* MgMnO3 (R-3), at a temperature of 600 K: r2SCAN+U phonon thermal conductivity in the a direction inside one 100 nm grain 7.8 W/(m·K), phonon thermal conductivity in the b direction inside one 100 nm grain 7.8 W/(m·K), c-axis lattice thermal conductivity of a single 100 nm grain 5.5 W/(m·K)
* Sc4Ni3Si (Pmm2): DFT (r2SCAN) unscreened plasma energy of the conduction electrons 3.35 eV, lowest principal unscreened plasma frequency 1.61 eV, lowest plasmon excitation energy 14.44 eV, plasmonic figure of merit −ε′/ε″ at 633 nm 0.19, solar absorptance of an opaque sample 41 %, fraction of daylight transmitted by a 10-nm-thick film 28 %
* Sr2Au3GaSn4 (P-4m2): DFT (r2SCAN) ω_p 4.34 eV, root-mean-square Fermi velocity 7.06 ×10⁵ m/s, λ × ρ_0 20.0 ×10⁻¹⁶ Ω m², minimum unscreened plasma frequency 2.88 eV, largest principal value of ω_p 4.91 eV, figure of merit ρλ along the optimal transport axis 16.2 ×10⁻¹⁶ Ω m²
* LaB3O6 (C2/c), at 300 K: DFT (r2SCAN) κ_lat 5.7 W/(m·K), lattice thermal conductivity without isotope scattering 5.8 W/(m·K), lattice thermal conductivity at a grain size of 100 nm 4.6 W/(m·K), lattice thermal diffusivity α_L 2.5 mm²/s, isochoric heat capacity per unit volume 2.25 MJ/(m³ K), heat-capacity-weighted anharmonic linewidth (% of frequency) 1.6
* carbon bisulfide (CS2) (Cmce), at a pressure of 1 GPa: r2SCAN+D3(BJ) (remark: doubtful: two programs disagree under rev-vdW-DF2) conduction-band effective mass 0.83 m0
* Li2TiN2 (P42/nmc): DFT (r2SCAN) bulk modulus B_0 109 GPa
* NbNiPt5 (P4/mmm): r2SCAN+SOC m_orb(Nb) for M ∥ c 0.006 μB, Nb orbital magnetic moment (spin quantization axis along [110]) -0.003 μB
* Cr2Rh6Pd (C2/m): DFT (r2SCAN) average volume per atom 13.8 Å³ per atom
* MnFe2Al3 (P4/mmm): SevenNet-l3i5 (machine-learned potential) softest optical mode frequency at q = 0 (negative if unstable) 151.3 cm⁻¹
* amorphous La86Al14 oxide: DFT (r2SCAN) (remark: a learned potential made the glass) ε(0) 24.4
* Li5TaO5 (C2/m): DFT (r2SCAN) root-mean-square displacement of Li along one axis at 298 K 0.107 Å, root-mean-square displacement of Ta along one axis at 298 K 0.060 Å, root-mean-square displacement of O along one axis at 298 K 0.085 Å
* C in place of As at the interface of ErAs(001) on GaAs(001), ending in As, 1.56×10¹⁴ per cm²: hybrid DFT (HSE06) (remark: the Fermi level reaches a band edge; an idealized interface; the same calculation in r2SCAN failed its lab check on Si and Ge) electron barrier height 1.35 eV, valence-band Schottky barrier 0.00 eV
* GdCu4Au (F-43m): DFT (r2SCAN) imaginary dielectric function ε_2 (interband only) at 0.5 eV 123, imaginary dielectric function ε_2 (interband only) at 0.75 eV 55, imaginary dielectric function ε_2 (interband only) at 1 eV 24, imaginary dielectric function ε_2 (interband only) at 1.25 eV 9.9, imaginary dielectric function ε_2 (interband only) at 1.5 eV 8.0, imaginary dielectric function ε_2 (interband only) at 2 eV 18
* Hf2NiZnN (P4/nmm): DFT (PBEsol) average volume per atom 13.6 Å³ per atom
* AlBP2 (Pmn21), +2.4% [001] uniaxial strain: M11 computed band gap E_g 5.56 eV
* Y3SbSe2 (Immm): r2SCAN+rVV10 electric field gradient V_zz at Sb 1.43 ×10²¹ V/m², electric field gradient asymmetry η at the antimony nucleus 0.02, absolute value of eQV_zz/h at the antimony nucleus 18.8 MHz, highest zero-field quadrupole resonance frequency of the Sb nuclei 5.63 MHz, electric field gradient V_zz at Se -1.27 ×10²¹ V/m², electric field gradient asymmetry η at the selenium nucleus 0.46
* Ti4AlN3 (P63/mmc), Au substituting for Al, 25% Au: DFT (PBEsol) (remark: doubtful) net μ_spin per cell 0.363 μB, maximum site-projected spin moment 0.043 μB
* Ba3Lu2S6 (I4/mmm): DFT (r2SCAN) average volume per atom 29.4 Å³ per atom
* Y4PtZn2Al (R-3m): DFT (r2SCAN) electric field gradient V_zz at Zn 0.83 ×10²¹ V/m², electric field gradient asymmetry η at the zinc nucleus 0.00, absolute value of eQV_zz/h at the zinc nucleus 2.45 MHz, highest zero-field quadrupole resonance frequency of the Zn nuclei 0.735 MHz, electric field gradient V_zz at Al -0.59 ×10²¹ V/m², electric field gradient asymmetry η at the aluminum nucleus 0.00
* CdSbBr (Cmcm): rev-vdW-DF2 calculated density 5.10 g/cm^3, energy relative to competing phases 54 meV atom⁻¹, total DOS at the Fermi energy 0.00 per eV per atom
* ZrNI/BiTeI bilayer: r2SCAN+rVV10 (remark: unreliable, as it has next to no gap) interlayer adhesion energy 12.22 meV/Å^2, interlayer separation 3.778 Å
* Sr2RhPdGa4 (Amm2): DFT (r2SCAN) electronic density of states at the Fermi level N(E_F) 0.45 per eV per atom
* BaRh2P2 (I4/mmm): DFT (r2SCAN) ω_p 4.22 eV, root-mean-square Fermi velocity 4.65 ×10⁵ m/s, λ × ρ_0 13.7 ×10⁻¹⁶ Ω m², minimum unscreened plasma frequency 3.61 eV, largest principal value of ω_p 4.50 eV, figure of merit ρλ along the optimal transport axis 12.2 ×10⁻¹⁶ Ω m²
* CaCuBi (P-62m): vdW-DF3-opt1 DOS within ~0.2 eV of E_F 0.056 states/eV per atom